Computed values

Q: What does r²SCAN give for LaIrSi (P213)?
A: The Drude plasma energy ħΩ_p is 2.52 eV, the Fermi-surface rms average of vF is 4.23 ×10⁵ m/s and the product of electrical resistivity ρ and carrier mean free path λ is 33.8 ×10⁻¹⁶ Ω m².

Q: What does r²SCAN+U give for A-site-ordered perovskite EuCu3Mn4O12?
A: The Drude plasma energy ħΩ_p is 1.92 eV, the Fermi-surface rms average of vF is 1.84 ×10⁵ m/s, the product of electrical resistivity ρ and carrier mean free path λ is 40.6 ×10⁻¹⁶ Ω m² and the transport spin polarisation is 99 %.

Q: What does r²SCAN+rVV10 give for Mn(O2)F4 (P-1)?
A: The Drude plasma energy ħΩ_p is 0.90 eV, the Fermi-surface rms average of vF is 1.14 ×10⁵ m/s, the product of electrical resistivity ρ and carrier mean free path λ is 77.4 ×10⁻¹⁶ Ω m², the lowest free-carrier plasma energy is 0.12 eV, the ħω_p (max) is 1.51 eV and the product of resistivity and electron mean free path along the most favourable axis is 29.1 ×10⁻¹⁶ Ω m².

Q: What does r²SCAN give for Re6RhPt (P-6m2)?
A: The Drude plasma energy ħΩ_p is 4.63 eV, the Fermi-surface rms average of vF is 4.82 ×10⁵ m/s, the product of electrical resistivity ρ and carrier mean free path λ is 12.2 ×10⁻¹⁶ Ω m², the lowest free-carrier plasma energy is 4.53 eV, the ħω_p (max) is 4.82 eV and the product of resistivity and electron mean free path along the most favourable axis is 11.4 ×10⁻¹⁶ Ω m².

Task: estimate the r²SCAN result for Ca3MgAu2 (Immm).
Answer: Drude plasma energy ħΩ_p 3.83 eV, Fermi-surface rms average of vF 5.22 ×10⁵ m/s, product of electrical resistivity ρ and carrier mean free path λ 19.2 ×10⁻¹⁶ Ω m², lowest free-carrier plasma energy 2.53 eV, ħω_p (max) 4.35 eV and product of resistivity and electron mean free path along the most favourable axis 14.9 ×10⁻¹⁶ Ω m²

Task: estimate the r²SCAN result for SrNiSnAs (Cmcm).
Answer: Drude plasma energy ħΩ_p 3.76 eV, Fermi-surface rms average of vF 4.74 ×10⁵ m/s, product of electrical resistivity ρ and carrier mean free path λ 18.5 ×10⁻¹⁶ Ω m², lowest free-carrier plasma energy 2.88 eV, ħω_p (max) 4.35 eV and product of resistivity and electron mean free path along the most favourable axis 14.6 ×10⁻¹⁶ Ω m²

Task: estimate the r²SCAN result for Mg4Pt2GeSi (P-6m2).
Answer: Drude plasma energy ħΩ_p 4.32 eV, Fermi-surface rms average of vF 7.95 ×10⁵ m/s, product of electrical resistivity ρ and carrier mean free path λ 21.9 ×10⁻¹⁶ Ω m², lowest free-carrier plasma energy 2.20 eV, ħω_p (max) 5.06 eV and product of resistivity and electron mean free path along the most favourable axis 16.3 ×10⁻¹⁶ Ω m²

Q: What does r²SCAN give for ScMgIrCu (F-43m)?
A: The Drude plasma energy ħΩ_p is 5.58 eV, the Fermi-surface rms average of vF is 6.10 ×10⁵ m/s and the product of electrical resistivity ρ and carrier mean free path λ is 10.5 ×10⁻¹⁶ Ω m².

Task: estimate the r²SCAN result for VCu4Zn5 (P4/mmm).
Answer: Drude plasma energy ħΩ_p 5.67 eV, Fermi-surface rms average of vF 7.67 ×10⁵ m/s, product of electrical resistivity ρ and carrier mean free path λ 12.7 ×10⁻¹⁶ Ω m², lowest free-carrier plasma energy 3.65 eV, ħω_p (max) 6.44 eV and product of resistivity and electron mean free path along the most favourable axis 10.4 ×10⁻¹⁶ Ω m²

Q: What does r²SCAN give for La2PdGa12 (P4/nbm)?
A: The Drude plasma energy ħΩ_p is 3.83 eV, the Fermi-surface rms average of vF is 6.69 ×10⁵ m/s, the product of electrical resistivity ρ and carrier mean free path λ is 25.6 ×10⁻¹⁶ Ω m², the lowest free-carrier plasma energy is 2.25 eV, the ħω_p (max) is 4.42 eV and the product of resistivity and electron mean free path along the most favourable axis is 20.0 ×10⁻¹⁶ Ω m².

Q: What does r²SCAN give for MnFe2Rh9 (P4/mmm)?
A: The Drude plasma energy ħΩ_p is 4.79 eV, the Fermi-surface rms average of vF is 3.59 ×10⁵ m/s, the product of electrical resistivity ρ and carrier mean free path λ is 8.70 ×10⁻¹⁶ Ω m², the lowest free-carrier plasma energy is 4.23 eV, the ħω_p (max) is 5.05 eV and the product of resistivity and electron mean free path along the most favourable axis is 7.90 ×10⁻¹⁶ Ω m².

Q: What does r²SCAN give for Ga13Sn3 (Amm2)?
A: The Drude plasma energy ħΩ_p is 6.80 eV, the Fermi-surface rms average of vF is 9.69 ×10⁵ m/s, the product of electrical resistivity ρ and carrier mean free path λ is 11.3 ×10⁻¹⁶ Ω m², the lowest free-carrier plasma energy is 6.50 eV, the ħω_p (max) is 6.98 eV and the product of resistivity and electron mean free path along the most favourable axis is 10.7 ×10⁻¹⁶ Ω m².

Q: What does r²SCAN give for Dy4Ni2InGe4 (C2/m)?
A: The Drude plasma energy ħΩ_p is 2.53 eV, the Fermi-surface rms average of vF is 4.09 ×10⁵ m/s, the product of electrical resistivity ρ and carrier mean free path λ is 33.2 ×10⁻¹⁶ Ω m², the lowest free-carrier plasma energy is 2.16 eV, the ħω_p (max) is 2.92 eV and the product of resistivity and electron mean free path along the most favourable axis is 26.0 ×10⁻¹⁶ Ω m².

Task: estimate the r²SCAN+U result for AgMgMnCl6 (P-31c).
Answer: Drude plasma energy ħΩ_p 0.97 eV, Fermi-surface rms average of vF 1.94 ×10⁵ m/s, product of electrical resistivity ρ and carrier mean free path λ 106 ×10⁻¹⁶ Ω m², lowest free-carrier plasma energy 0.87 eV, ħω_p (max) 1.15 eV and product of resistivity and electron mean free path along the most favourable axis 80.3 ×10⁻¹⁶ Ω m²

Q: What does r²SCAN give for Zr6CuP2 (P-62m)?
A: The Drude plasma energy ħΩ_p is 3.14 eV, the Fermi-surface rms average of vF is 2.75 ×10⁵ m/s, the product of electrical resistivity ρ and carrier mean free path λ is 15.3 ×10⁻¹⁶ Ω m², the lowest free-carrier plasma energy is 2.37 eV, the ħω_p (max) is 4.29 eV and the product of resistivity and electron mean free path along the most favourable axis is 8.40 ×10⁻¹⁶ Ω m².

Task: estimate the r²SCAN+rVV10 result for Pt2Te3Se (C2/m).
Answer: Drude plasma energy ħΩ_p 3.15 eV, Fermi-surface rms average of vF 5.08 ×10⁵ m/s, product of electrical resistivity ρ and carrier mean free path λ 26.9 ×10⁻¹⁶ Ω m², lowest free-carrier plasma energy 3.07 eV, ħω_p (max) 3.30 eV and product of resistivity and electron mean free path along the most favourable axis 25.3 ×10⁻¹⁶ Ω m²

Q: What does r²SCAN give for Mg2HfZrRh4 (P4/mmm)?
A: The Drude plasma energy ħΩ_p is 3.20 eV, the Fermi-surface rms average of vF is 5.17 ×10⁵ m/s, the product of electrical resistivity ρ and carrier mean free path λ is 27.1 ×10⁻¹⁶ Ω m², the lowest free-carrier plasma energy is 3.10 eV, the ħω_p (max) is 3.38 eV and the product of resistivity and electron mean free path along the most favourable axis is 24.6 ×10⁻¹⁶ Ω m².

Task: estimate the r²SCAN result for PdPtZnGa (F-43m).
Answer: Drude plasma energy ħΩ_p 7.91 eV, Fermi-surface rms average of vF 9.74 ×10⁵ m/s and product of electrical resistivity ρ and carrier mean free path λ 7.88 ×10⁻¹⁶ Ω m²

Q: What does r²SCAN give for Mg12Pd6Ga (R-3)?
A: The Drude plasma energy ħΩ_p is 4.52 eV, the Fermi-surface rms average of vF is 6.16 ×10⁵ m/s, the product of electrical resistivity ρ and carrier mean free path λ is 15.7 ×10⁻¹⁶ Ω m², the lowest free-carrier plasma energy is 4.43 eV, the ħω_p (max) is 4.56 eV and the product of resistivity and electron mean free path along the most favourable axis is 15.4 ×10⁻¹⁶ Ω m².

Task: estimate the r²SCAN result for CaPt2GeSi (P4/nmm).
Answer: Drude plasma energy ħΩ_p 4.81 eV, Fermi-surface rms average of vF 6.10 ×10⁵ m/s, product of electrical resistivity ρ and carrier mean free path λ 13.2 ×10⁻¹⁶ Ω m², lowest free-carrier plasma energy 2.16 eV, ħω_p (max) 5.69 eV and product of resistivity and electron mean free path along the most favourable axis 9.40 ×10⁻¹⁶ Ω m²

Task: estimate the r²SCAN result for BaLa4Au5 (P4/mmm).
Answer: Drude plasma energy ħΩ_p 4.29 eV, Fermi-surface rms average of vF 5.08 ×10⁵ m/s, product of electrical resistivity ρ and carrier mean free path λ 14.4 ×10⁻¹⁶ Ω m², lowest free-carrier plasma energy 3.32 eV, ħω_p (max) 4.70 eV and product of resistivity and electron mean free path along the most favourable axis 12.0 ×10⁻¹⁶ Ω m²

Task: estimate the r²SCAN result for Co7Ru (Fm-3m).
Answer: Drude plasma energy ħΩ_p 5.58 eV, Fermi-surface rms average of vF 4.60 ×10⁵ m/s, product of electrical resistivity ρ and carrier mean free path λ 8.74 ×10⁻¹⁶ Ω m² and transport spin polarisation 22 %

Task: estimate the r²SCAN+U result for EuV(PO4)2 (C2/m).
Answer: Drude plasma energy ħΩ_p 0.51 eV, Fermi-surface rms average of vF 0.37 ×10⁵ m/s, product of electrical resistivity ρ and carrier mean free path λ 82.1 ×10⁻¹⁶ Ω m², lowest free-carrier plasma energy 0.29 eV, ħω_p (max) 0.68 eV and product of resistivity and electron mean free path along the most favourable axis 52.5 ×10⁻¹⁶ Ω m²

Q: What does r²SCAN give for Pt2CuSn (I4/mmm)?
A: The Drude plasma energy ħΩ_p is 7.04 eV, the Fermi-surface rms average of vF is 10.8 ×10⁵ m/s, the product of electrical resistivity ρ and carrier mean free path λ is 11.2 ×10⁻¹⁶ Ω m², the lowest free-carrier plasma energy is 5.90 eV, the ħω_p (max) is 8.89 eV and the product of resistivity and electron mean free path along the most favourable axis is 7.12 ×10⁻¹⁶ Ω m².

Task: estimate the r²SCAN result for Mn2Ni3Ge (R-3m).
Answer: Drude plasma energy ħΩ_p 2.82 eV, Fermi-surface rms average of vF 2.45 ×10⁵ m/s, product of electrical resistivity ρ and carrier mean free path λ 17.6 ×10⁻¹⁶ Ω m², lowest free-carrier plasma energy 2.48 eV, ħω_p (max) 3.41 eV and product of resistivity and electron mean free path along the most favourable axis 13.1 ×10⁻¹⁶ Ω m²

Task: estimate the r²SCAN result for BaRhIrAs2 (I-4m2).
Answer: Drude plasma energy ħΩ_p 4.10 eV, Fermi-surface rms average of vF 5.17 ×10⁵ m/s, product of electrical resistivity ρ and carrier mean free path λ 16.0 ×10⁻¹⁶ Ω m², lowest free-carrier plasma energy 4.06 eV, ħω_p (max) 4.12 eV and product of resistivity and electron mean free path along the most favourable axis 15.8 ×10⁻¹⁶ Ω m²

Task: estimate the r²SCAN result for Hf2NiAl3 (P63/mmc).
Answer: Drude plasma energy ħΩ_p 3.13 eV, Fermi-surface rms average of vF 3.00 ×10⁵ m/s, product of electrical resistivity ρ and carrier mean free path λ 16.6 ×10⁻¹⁶ Ω m², lowest free-carrier plasma energy 2.52 eV, ħω_p (max) 4.09 eV and product of resistivity and electron mean free path along the most favourable axis 10.1 ×10⁻¹⁶ Ω m²

Q: What does r²SCAN give for Ti2Ru (I4/mmm)?
A: The Drude plasma energy ħΩ_p is 4.49 eV, the Fermi-surface rms average of vF is 3.54 ×10⁵ m/s, the product of electrical resistivity ρ and carrier mean free path λ is 9.31 ×10⁻¹⁶ Ω m², the lowest free-carrier plasma energy is 2.95 eV, the ħω_p (max) is 5.09 eV and the product of resistivity and electron mean free path along the most favourable axis is 7.31 ×10⁻¹⁶ Ω m².

Task: estimate the r²SCAN result for Hf2ZrS (Cmcm).
Answer: Drude plasma energy ħΩ_p 2.93 eV, Fermi-surface rms average of vF 3.67 ×10⁵ m/s, product of electrical resistivity ρ and carrier mean free path λ 22.1 ×10⁻¹⁶ Ω m², lowest free-carrier plasma energy 2.55 eV, ħω_p (max) 3.29 eV and product of resistivity and electron mean free path along the most favourable axis 17.6 ×10⁻¹⁶ Ω m²

Q: What does r²SCAN give for Mg2CuIn2 (Ibam)?
A: The Drude plasma energy ħΩ_p is 6.25 eV, the Fermi-surface rms average of vF is 9.05 ×10⁵ m/s, the product of electrical resistivity ρ and carrier mean free path λ is 12.2 ×10⁻¹⁶ Ω m², the lowest free-carrier plasma energy is 5.50 eV, the ħω_p (max) is 6.67 eV and the product of resistivity and electron mean free path along the most favourable axis is 10.7 ×10⁻¹⁶ Ω m².

Q: What does r²SCAN give for YNi12 (I4/mmm)?
A: The Drude plasma energy ħΩ_p is 3.89 eV, the Fermi-surface rms average of vF is 2.09 ×10⁵ m/s, the product of electrical resistivity ρ and carrier mean free path λ is 10.5 ×10⁻¹⁶ Ω m², the lowest free-carrier plasma energy is 3.73 eV, the ħω_p (max) is 4.19 eV and the product of resistivity and electron mean free path along the most favourable axis is 9.19 ×10⁻¹⁶ Ω m².

Q: What does r²SCAN+rVV10 give for SnTe2 (P63mc)?
A: The Drude plasma energy ħΩ_p is 2.24 eV, the Fermi-surface rms average of vF is 4.61 ×10⁵ m/s, the product of electrical resistivity ρ and carrier mean free path λ is 49.6 ×10⁻¹⁶ Ω m², the lowest free-carrier plasma energy is 2.10 eV, the ħω_p (max) is 2.50 eV and the product of resistivity and electron mean free path along the most favourable axis is 40.6 ×10⁻¹⁶ Ω m².